First-principles data

[r2SCAN] BaHfP2O8 (C2/m): unit cell volume = 357.6 Å³, number of formula units Z = 2